Within HSE06 hybrid DFT, H in an interstitial position in orthorhombic YBO2Se (space group Cmc2_1) is found to have a transition level (-/+) above Ev of 1.32 eV and a transition level (-/+) below Ec of 1.96 eV.